Task: estimate the r2SCAN+rVV10 result for BiSc6Sn2Te3 (C2/m, No. 12).
Answer: conventional cell volume (Z = 2) 615.4 Å³

Task: estimate the DFT (PBEsol) result for Cs2PbCl6 (P-3m1).
Answer: conventional cell volume 280.9 Å³ and number of formula units Z 1

Task: estimate the PET-OMat-S (machine-learned potential) result for PtIn5 (P21/m).
Answer: conventional cell volume (Z = 2) 295.4 Å³

Q: What does hybrid DFT (HSE06) give for LiNbNiO4 (P4322, No. 95)?
A: The conventional cell volume is 303.0 Å³, the number of atoms in the cell is 28 and the volume per atom is 10.82 Å³.

Q: What does PET-OMAD-S+D3(BJ) (machine-learned potential) give for rhombohedral KNbO3 (R3m)?
A: The conventional cell volume (hexagonal axes, 15 atoms) is 188.6 Å³ and the volume per atom is 12.57 Å³.

Q: What does MACE-MPA-0 (machine-learned potential) give for Cd2SnO4 (Pbam)?
A: The conventional cell volume (Z = 2) is 184.8 Å³.

Q: What does SevenNet-l3i5 (machine-learned potential) give for B19 IrW (Pmma, No. 51)?
A: The conventional cell volume is 60.87 Å³ and the number of formula units Z is 2.

Task: estimate the DFT (r2SCAN) result for AsGaInP (Pmm2, No. 25).
Answer: conventional cell volume 96.67 Å³ and number of formula units Z 1

Task: estimate the AM05 result for CdLa3Sn2Zn (Imm2, No. 44).
Answer: conventional cell volume 401.1 Å³ and number of formula units Z 2

Task: estimate the DFT (PBEsol) result for P2Ru2Y (I4/mmm, No. 139).
Answer: conventional cell volume (10 atoms) 152.5 Å³

Task: estimate the SCAN+rVV10 result for N3YZr2 (P-3m1, No. 164).
Answer: conventional cell volume 76.16 Å³, number of atoms in the cell 6 and volume per atom 12.69 Å³

Task: estimate the r2SCAN+rVV10 result for ordered In0.25Ga0.5Al0.25Sb (R3m, No. 160).
Answer: conventional cell volume (hexagonal axes) 723.6 Å³ and number of atoms in the cell 24

Task: estimate the DFT (r2SCAN) result for O12P3Th2Tl (C2/c, No. 15).
Answer: conventional cell volume 983.5 Å³ and number of formula units Z 4

Task: estimate the PBE+D3 result for calcium nitride fluoride (P-3m1, No. 164).
Answer: conventional cell volume (Z = 1) 63.56 Å³

Q: What does r2SCAN+rVV10 give for Ni2SiTe4 (C2/m, No. 12)?
A: The conventional cell volume is 672.8 Å³ and the number of atoms in the cell is 28.

Task: estimate the DFT-LDA result for MoS2Se2Sn (P-6m2, No. 187) (remark: doubtful: it relaxed to a cell whose proportions differ from the given one's by over 8%).
Answer: conventional cell volume 121.4 Å³ and number of formula units Z 1

Task: estimate the DFT (r2SCAN) result for CuS2Y (P21/c, No. 14).
Answer: conventional cell volume (16 atoms) 297.3 Å³

Task: estimate the r2SCAN+rVV10 result for BrCaCl5Mn (P1, No. 1).
Answer: conventional cell volume 211.2 Å³ and number of formula units Z 1

Task: estimate the DFT-LDA result for SrCaHgGe (I-4m2).
Answer: conventional cell volume (8 atoms) 203.4 Å³

Q: What does PW91 give for Si4TaTi3 (Pmmm, No. 47)?
A: The conventional cell volume (Z = 1) is 120.3 Å³.

Task: estimate the r2SCAN+SOC result for Mo2Nb3Ru2 (R-3m, No. 166).
Answer: conventional cell volume (hexagonal axes) 334.3 Å³ and number of formula units Z 3

Task: estimate the rev-vdW-DF2 result for Ge2TeSe4S2 (Cm).
Answer: conventional cell volume (18 atoms) 426.9 Å³

Q: What does r2SCAN+rVV10 give for NbMo5 (Cmmm)?
A: The conventional cell volume is 190.4 Å³ and the number of formula units Z is 2.

Task: estimate the DFT (r2SCAN) result for 1T-tin diselenide (P-3m1, No. 164).
Answer: conventional cell volume 83.16 Å³ and number of atoms in the cell 3